DFT results

crystal	space group	functional	net magnetisation M of the isolated layer [μB per formula unit]	geometric thickness of one layer (without vdW radii) [angstrom]	relaxation strain of the exfoliated layer [%]	layer-to-layer distance in the crystal [angstrom]	minimum interlayer atom–atom distance [angstrom]
Ba1 Ga1 Ni1 Sr1	R3m	r2SCAN+rVV10	0.35	4.02	1.8	8.47	4.87
S2 V1	P6_3mc	r2SCAN+rVV10	1	2.96	0.0	6.05	3.58
Cr3 Mn1 Se8	R-3m	r2SCAN+rVV10	9.81	2.99	-1.6	5.93	3.64